{"formula": "NiSbF", "sg": "Pmmn", "xc": "r2SCAN", "nearest-neighbour bond length d(Ni–F) [Å]": 1.94, "nearest-neighbour bond length d(Sb–F) [Å]": 2.12}
{"formula": "Mg4IrPd2", "sg": "R-3m", "xc": "r2SCAN", "nearest-neighbour bond length d(Mg–Pd) [Å]": 2.64, "nearest-neighbour bond length d(Mg–Ir) [Å]": 2.67}
{"formula": "NbNi8", "sg": "I4/mmm", "xc": "r2SCAN", "shortest Ni–Ni bond length [Å]": 2.46, "nearest-neighbour bond length d(Nb–Ni) [Å]": 2.53}
{"formula": "Rb2ZnNp3O12", "sg": "C2/m", "xc": "r2SCAN+U", "nearest-neighbour bond length d(Np–O) [Å]": 1.86, "nearest-neighbour bond length d(Zn–O) [Å]": 2.04, "nearest-neighbour bond length d(Rb–O) [Å]": 3.21}
{"formula": "Ba2Pt6ZnSn", "sg": "C2/m", "xc": "r2SCAN", "nearest-neighbour bond length d(Pt–Zn) [Å]": 2.57, "nearest-neighbour bond length d(Pt–Sn) [Å]": 2.63, "nearest-neighbour bond length d(Ba–Pt) [Å]": 3.28}
{"formula": "Ti4CoCu", "sg": "P4/mmm", "xc": "r2SCAN", "nearest-neighbour bond length d(Ti–Co) [Å]": 2.58, "nearest-neighbour bond length d(Ti–Cu) [Å]": 2.70}
{"formula": "Eu11Zn6As12", "sg": "C2/m", "xc": "r2SCAN+rVV10", "nearest-neighbour bond length d(Zn–As) [Å]": 2.44, "shortest As–As bond length [Å]": 2.54, "nearest-neighbour bond length d(Eu–As) [Å]": 2.94}
{"formula": "CuAu6Sb", "sg": "P4/mmm", "xc": "r2SCAN", "shortest Au–Au bond length [Å]": 2.83, "nearest-neighbour bond length d(Cu–Au) [Å]": 2.83, "nearest-neighbour bond length d(Au–Sb) [Å]": 2.87}
{"formula": "Zr2Rh5Si", "sg": "Pbam", "xc": "r2SCAN", "nearest-neighbour bond length d(Rh–Si) [Å]": 2.50, "nearest-neighbour bond length d(Zr–Rh) [Å]": 2.68}
{"formula": "Mg3CrRh4", "sg": "P4/mmm", "xc": "r2SCAN", "nearest-neighbour bond length d(Cr–Rh) [Å]": 2.62, "nearest-neighbour bond length d(Mg–Rh) [Å]": 2.62}
{"formula": "SrIr4Zn8", "sg": "I4/mmm", "xc": "r2SCAN", "nearest-neighbour bond length d(Ir–Zn) [Å]": 2.57, "nearest-neighbour bond length d(Sr–Zn) [Å]": 2.87}
{"formula": "EuPd2P2", "sg": "I4/mmm", "xc": "r2SCAN", "shortest P–P bond length [Å]": 2.21, "nearest-neighbour bond length d(Pd–P) [Å]": 2.49, "nearest-neighbour bond length d(Eu–P) [Å]": 3.15}